Nb6FeAl (space group Pm-3, cubic) by DFT (r2SCAN) -> orbital-resolved DOS at EF for Nb 4d (eV⁻¹ per Nb atom) 0.81, orbital-resolved DOS at EF for Fe 3d (eV⁻¹ per Fe atom) 0.38, orbital-resolved DOS at EF for Al 3p (eV⁻¹ per Al atom) 0.19